compound, symmetry, case, method, result
rock-salt hafnium monocarbide, Fm-3m, "neutral Va_Hf, μ_Hf at the Hf-rich limit", r²SCAN, formation energy without structural relaxation 10.50 eV
bismuth oxyselenide (Bi2O2Se), I4/mmm, "neutral Va_Bi, μ_Bi at the Bi-rich limit", r²SCAN, formation energy without structural relaxation 5.66 eV
chalcopyrite silver indium diselenide, -, "neutral Va_Ag, μ_Ag at the Ag-rich limit", r²SCAN+rVV10, formation energy without structural relaxation 0.99 eV
TiGeSi, C2/c, "neutral Va_Ge, μ_Ge at the Ge-rich limit", r²SCAN, formation energy without structural relaxation 2.06 eV; change in total magnetization 0.0 μB
Co21Sn2B6, Fm-3m, "neutral Va_Sn, μ_Sn at the Sn-rich limit", r²SCAN, formation energy without structural relaxation 2.36 eV
MgCdGe2P4, I-4, "neutral Cd vacancy, Cd-rich", r²SCAN, formation energy without structural relaxation 3.73 eV
Y2SiO4(CO3), P-1, "neutral Va_Y, Wyckoff 2i, x = 0.24, y = 0.33, z = 0.31, yttrium-rich growth", r²SCAN, formation energy without structural relaxation 16.79 eV; change in total magnetization 1 μB
ScFeSi, Pnma, "neutral Va_Si, μ_Si at the Si-rich limit", r²SCAN, formation energy without structural relaxation 3.11 eV; change in total magnetization 1.4 μB